First-principles data

Task: estimate the BEEF-vdW result for CdSe3Te2Zn4 in No. 8.
Answer: cell volume 552.0 Å³ and number of formula units Z 2